[PBE+U] CoK₃O₃ (C2/m, no. 12): magnetic moment = 0.00 μB/formula unit
[r²SCAN] Mo₃TaC₄ (P6₃/mmc, no. 194): magnetic moment = 0.00 μB per formula unit
[r²SCAN] SnRhS (P2₁/c, no. 14): net magnetic moment = 0.00 μB/formula unit
[LDA] AlB2-type CrB₂ (remark: other calculations of this phase find no net moment): magnetic moment = 0.55 μB/formula unit
[r2SCAN+U] Ta₂MnZnO₈ (C2, no. 5): net magnetic moment = 3.0 μB per formula unit
[r²SCAN] ZnBa₃O₄ (P2₁/m, no. 11): magnetic moment = 0.00 μB per formula unit
[r²SCAN] Cr₃Al₂O₁₂ (P2₁/c, no. 14): net magnetic moment per formula unit = 0.00 μB
[r2SCAN+rVV10] Ge₅Se₇ (C2/m, no. 12): net moment = 0.00 μB/formula unit
[r²SCAN] VAuZnO₄ (I-4, no. 82): magnetic moment per formula unit = 0.00 μB
[r²SCAN] MgAl3As3Te (Pmn21): net magnetic moment per formula unit = 0.00 μB
[r²SCAN] Ni₃Co₃Fe (R3m, no. 160): magnetic moment = 10.44 μB per formula unit
[r2SCAN+rVV10] AgSb₂F₁₂ (P-1, no. 2): total magnetic moment = 0.00 μB/formula unit
[r2SCAN+rVV10] NaTlBi2 (I4/mmm): total magnetic moment = 0.00 μB/formula unit
[HSE06+D3] Ag2MgGeTe4 (I-4): magnetic moment per formula unit = 0.00 μB
[r²SCAN] Pt₃NiSrB (P6/mmm, no. 191): net moment = 0.00 μB/formula unit
[r²SCAN] Au₄Pd₇Dy (P4/mmm, no. 123) (remark: 4f moments left out): net moment = 0.00 μB/formula unit
[r²SCAN] NiSrGe₂ (Cmcm, no. 63): magnetic moment = 0.00 μB per formula unit
[r2SCAN+rVV10] SnScNaO₄ (Pmc2₁, no. 26): total spin moment = 0.00 μB per formula unit
[HSE] WMoY₂O₈ (C2, no. 5) (remark: another spin order may be lower): magnetic moment = 2.00 μB per formula unit
[HSE] WBaO₄-II: net magnetic moment = 0.00 μB per formula unit
[r2SCAN+rVV10] orthorhombic RuZrP: net moment = 0.00 μB/formula unit
[r²SCAN] Cu2GaS3 (Cc): total magnetic moment = 0.00 μB/formula unit
[r²SCAN] Mn2AuTe6 (Pnnm) (remark: the magnetic order is undecided): net moment per formula unit = 9.0 μB
[r2SCAN+U] Fe3Cr2O6 (P-1): magnetic moment per formula unit = 0.00 μB